{"compound": "tetragonal Nd₃Ni₂B₂N₃", "space_group": "I4/mmm", "method": "r2SCAN", "D_calc [g/cm3]": 7.64, "energy above the convex hull of competing phases [meV per atom]": -4, "DOS at the Fermi level [per eV per atom]": 0.36}
{"compound": "MgZrAs2Se6", "space_group": "Pc", "method": "r2SCAN+rVV10", "D_calc [g/cm3]": 5.09, "energy above the convex hull of competing phases [meV per atom]": 34, "cohesive energy [eV/atom]": 3.82}
{"compound": "Sc4FeAu", "space_group": "C2/c", "method": "r2SCAN", "D_calc [g/cm3]": 5.82}
{"compound": "hexagonal AuLaO₂", "space_group": "P6₃/mmc", "method": "HSE06", "D_calc [g/cm3]": 9.518, "mean nearest-neighbour distance [Å]": 2.479, "lattice parameter along the a axis [Å]": 3.714, "cell parameter along the c axis [Å]": 10.75, "average of the 6 shortest interatomic distances from the Au site [Å]": 2.652}
{"compound": "rhombohedral CdNi₂TeO₆", "space_group": "R3", "method": "r2SCAN+U", "D_calc [g/cm3]": 6.66, "energy above the convex hull of competing phases [meV per atom]": 8}
{"compound": "triclinic LuSc₅Au₆Sb₈", "space_group": "P1", "method": "r2SCAN+rVV10", "D_calc [g/cm3]": 9.54, "energy above the convex hull of competing phases [meV per atom]": 36, "cohesive energy [eV/atom]": 4.25}
{"compound": "monoclinic Ca₈Mn₈VSi₇O₃₂", "space_group": "Cm", "method": "HSE06", "D_calc [g/cm3]": 3.49, "energy above the convex hull of competing phases [meV per atom]": 6}
{"compound": "monoclinic C₁₄H₁₈Br₄GeN₂", "space_group": "C2/m", "method": "r2SCAN+rVV10", "D_calc [g/cm3]": 2.32}
{"compound": "glassy As₂₄Ga₁₄Sb₁₄Se₄₈", "method": "r2SCAN+rVV10", "remark": "a learned potential made the glass", "material density [g/cm3]": 4.88}
{"compound": "glassy 60Al₂O₃–32ZrO₂–8TiO₂ (mol%)", "method": "r2SCAN+rVV10", "remark": "a learned potential made the glass", "material density [g/cm3]": 3.78}
{"compound": "glassy 71TiO₂–18.3Al₂O₃–10.7HfO₂ (mol%)", "method": "r2SCAN+rVV10", "remark": "a learned potential made the glass", "material density [g/cm3]": 4.227, "tensile modulus [GPa]": 139.005, "cation coordination number (mean)": 5.332, "mean bond length ⟨d⟩ [Å]": 1.924, "energy of formation [eV/atom]": -3.314}
{"compound": "tetragonal ZrMo₂Ga₄", "space_group": "I4/mmm", "system": "nonmagnetic calculation", "method": "r2SCAN", "D_calc [g/cm3]": 8.29, "cohesive energy [eV/atom]": 4.38, "DOS at the Fermi level [per eV per atom]": 0.424}